Simulation summary

the RPA on formation and cohesion (on r2SCAN's orbitals) gives HfRh$_{6}$Si$_{3}$P in P$\bar{6}$m2 a RPA atomization energy per atom of 6.01 eV atom⁻¹ and a formation energy in the random phase approximation of -0.83 eV atom⁻¹. the RPA on formation and cohesion (on r2SCAN's orbitals) gives Si-I a RPA atomization energy per atom of 4.46 eV atom⁻¹ and a formation energy in the random phase approximation of 0.00 eV atom⁻¹. Measurements on it find a cohesive energy of 4.63 eV per atom (diamond structure). the RPA on formation and cohesion (on r2SCAN's orbitals) predicts that koutekite (Cu$_{5}$As$_{2}$) has a RPA atomization energy per atom of 3.13 eV atom⁻¹.